r2SCAN meta-GGA gives stannite Cu2HgSnSe4 (at a temperature of 300 K) a cubic-to-harmonic force ratio in percent at classical thermal displacements of 24, a % of heat-carrying phonon scattering from 4ph processes of 29 and a coherence contribution to lattice thermal conductivity in percent of 5. r²SCAN+U predicts that lutetium chromite (Pnma) (at a temperature of 600 K) has a cubic-to-harmonic force ratio in percent at classical thermal displacements of 19, a % of heat-carrying phonon scattering from 4ph processes of 18 and a coherence contribution to lattice thermal conductivity in percent of 14. r²SCAN+U gives MnHfO3 (R-3) (at 600 K) a cubic-to-harmonic force ratio in percent at classical thermal displacements of 21, a % of heat-carrying phonon scattering from 4ph processes of 16 and a coherence contribution to lattice thermal conductivity in percent of 16. r²SCAN+U gives Mg3VO4 (P2/c) (at a temperature of 600 K) a cubic-to-harmonic force ratio in percent at classical thermal displacements of 19 and a % of heat-carrying phonon scattering from 4ph processes of 11. r²SCAN+U predicts that Rh2O3(II)-type ferric oxide (at a temperature of 300 K) has a cubic-to-harmonic force ratio in percent at classical thermal displacements of 15, a % of heat-carrying phonon scattering from 4ph processes of 4 and a coherence contribution to lattice thermal conductivity in percent of 8. r2SCAN meta-GGA gives K2Zn(SeO3)2 (R-3m) (at a temperature of 300 K) a cubic-to-harmonic force ratio in percent at classical thermal displacements of 17, a % of heat-carrying phonon scattering from 4ph processes of 25 and a coherence contribution to lattice thermal conductivity in percent of 23. r2SCAN meta-GGA predicts that CsVN2 (Fd-3m) (at a temperature of 600 K) has a cubic-to-harmonic force ratio in percent at classical thermal displacements of 21, a % of heat-carrying phonon scattering from 4ph processes of 27 and a coherence contribution to lattice thermal conductivity in percent of 26. r²SCAN+rVV10 predicts that CuSbAs2 (I-42d) (at a temperature of 600 K) has a cubic-to-harmonic force ratio in percent at classical thermal displacements of 29, a % of heat-carrying phonon scattering from 4ph processes of 19 and a coherence contribution to lattice thermal conductivity in percent of 5. r²SCAN+U predicts that AgFeO4 (P-1) (at a temperature of 300 K) has a cubic-to-harmonic force ratio in percent at classical thermal displacements of 18, a % of heat-carrying phonon scattering from 4ph processes of 22 and a coherence contribution to lattice thermal conductivity in percent of 8. r²SCAN+U+rVV10 predicts that vanadium(III) oxybromide (Pmmn) (at a temperature of 600 K) has a cubic-to-harmonic force ratio in percent at classical thermal displacements of 23, a % of heat-carrying phonon scattering from 4ph processes of 26 and a coherence contribution to lattice thermal conductivity in percent of 4. r2SCAN meta-GGA predicts that AgHg2GaS4 (I-42m) (at a temperature of 300 K) has a cubic-to-harmonic force ratio in percent at classical thermal displacements of 25, a % of heat-carrying phonon scattering from 4ph processes of 45 and a coherence contribution to lattice thermal conductivity in percent of 35. r2SCAN meta-GGA gives HgPdP2O7 (C2/c) (at 300 K) a cubic-to-harmonic force ratio in percent at classical thermal displacements of 13. r2SCAN meta-GGA gives Sr3MnN3 (Cmcm) (at a temperature of 600 K) a cubic-to-harmonic force ratio in percent at classical thermal displacements of 23, a % of heat-carrying phonon scattering from 4ph processes of 19 and a coherence contribution to lattice thermal conductivity in percent of 15. r²SCAN+rVV10 gives I-copper tungsten selenide (at a temperature of 300 K) a cubic-to-harmonic force ratio in percent at classical thermal displacements of 17, a % of heat-carrying phonon scattering from 4ph processes of 11 and a coherence contribution to lattice thermal conductivity in percent of 1. r2SCAN meta-GGA gives chalcopyrite In0.5Ga0.5P (at a temperature of 600 K) a cubic-to-harmonic force ratio in percent at classical thermal displacements of 23, a % of heat-carrying phonon scattering from 4ph processes of 28 and a coherence contribution to lattice thermal conductivity in percent of 1. r2SCAN meta-GGA gives Gd3BiO7 (P-1) (at a temperature of 600 K) a cubic-to-harmonic force ratio in percent at classical thermal displacements of 21, a % of heat-carrying phonon scattering from 4ph processes of 18 and a coherence contribution to lattice thermal conductivity in percent of 34. r²SCAN+rVV10 gives LaCuSe2 (P2/m) (at a temperature of 300 K) a cubic-to-harmonic force ratio in percent at classical thermal displacements of 21, a % of heat-carrying phonon scattering from 4ph processes of 13 and a coherence contribution to lattice thermal conductivity in percent of 7. r²SCAN+U predicts that V2SiO4 (Fd-3m) (at a temperature of 300 K) has a cubic-to-harmonic force ratio in percent at classical thermal displacements of 15, a % of heat-carrying phonon scattering from 4ph processes of 4 and a coherence contribution to lattice thermal conductivity in percent of 1. r2SCAN meta-GGA predicts that Ca2ZnMoO6 (P21/c) (at 300 K) has a cubic-to-harmonic force ratio in percent at classical thermal displacements of 16, a % of heat-carrying phonon scattering from 4ph processes of 10 and a coherence contribution to lattice thermal conductivity in percent of 19. r²SCAN+rVV10 gives CdAl4Sb4S (R3m) (at 600 K) a cubic-to-harmonic force ratio in percent at classical thermal displacements of 25, a % of heat-carrying phonon scattering from 4ph processes of 32 and a coherence contribution to lattice thermal conductivity in percent of 2. r2SCAN meta-GGA predicts that Y2ScSbO7 (Imma) (at a temperature of 300 K) has a cubic-to-harmonic force ratio in percent at classical thermal displacements of 14, a % of heat-carrying phonon scattering from 4ph processes of 17 and a coherence contribution to lattice thermal conductivity in percent of 26. r2SCAN meta-GGA predicts that La2OS2 (Pnma) (at a temperature of 600 K) has a cubic-to-harmonic force ratio in percent at classical thermal displacements of 22, a % of heat-carrying phonon scattering from 4ph processes of 9 and a coherence contribution to lattice thermal conductivity in percent of 14. r²SCAN+rVV10 predicts that Ga2SiTe (I-42d) (at 600 K) has a cubic-to-harmonic force ratio in percent at classical thermal displacements of 25, a % of heat-carrying phonon scattering from 4ph processes of 18 and a coherence contribution to lattice thermal conductivity in percent of 2. r2SCAN meta-GGA gives V4Fe2Si5 (Ibam) (at a temperature of 600 K) a cubic-to-harmonic force ratio in percent at classical thermal displacements of 19, a % of heat-carrying phonon scattering from 4ph processes of 6 and a coherence contribution to lattice thermal conductivity in percent of 11.